Simulation summary

Task: estimate the PET-OMat-S (machine-learned potential) result for Zn₄CsP₂As [P4/mmm].
Answer: unit cell volume (Z = 1) 183.5 Å³